First-principles data

Compound & Symmetry & System & Method & Remark & Result \\
\hline
Sn$_3$As$_4$ & #215 & temperature: 300 & Boltzmann equation in r²SCAN+rVV10 & - & mean phonon thermal conductivity κ$_{ph}$ at 300 K calculated using r2SCAN with van der Waals corrections 9.5 W/m·K; smallest eigenvalue of the κ$_L$ tensor at 300 K (r2SCAN-BTE) 9.52 W/m·K; ratio of κ$_L$ in the most conductive direction to that in the least conductive at 300 K (Boltzmann transport, r²SCAN) 1.00; mean relative spectral width of the phonon modes at 300 K from Boltzmann transport theory at the r²SCAN level 0.49 %; relative coherence contribution to the lattice thermal conductivity at 300 K (BTE, r2SCAN) 0.99 % \\
Ga$_2$MnGeN$_4$ & #121 & temperature: 300 & Boltzmann equation in r²SCAN+rVV10 & without scattering by spins & mean phonon thermal conductivity κ$_{ph}$ at 300 K calculated using r2SCAN with van der Waals corrections 91.8 W/m·K; smallest eigenvalue of the κ$_L$ tensor at 300 K (r2SCAN-BTE) 89.92 W/m·K; ratio of κ$_L$ in the most conductive direction to that in the least conductive at 300 K (Boltzmann transport, r²SCAN) 1.06 \\